Simulation summary

With MACE-MPA-0 (machine-learned potential), we obtain for ZrTiMnRu [F-43m, No. 216] a volume of the conventional unit cell of 251.1 Å³ and a number of formula units Z of 4.
With r2SCAN meta-GGA, we obtain for LaMg2Al [F-43m, No. 216] a volume of the conventional unit cell (Z = 4) of 388.2 Å³.
Calculations on TaP [I41md, No. 109] with PET-OMAD-S (machine-learned potential) yield a volume of the conventional unit cell (Z = 4) of 123.6 Å³.
Calculations on NbMoIr2Al4 [P-4m2, No. 115] with DFT (PBEsol) yield a volume of the conventional unit cell of 119.9 Å³ and a number of atoms in the cell of 8.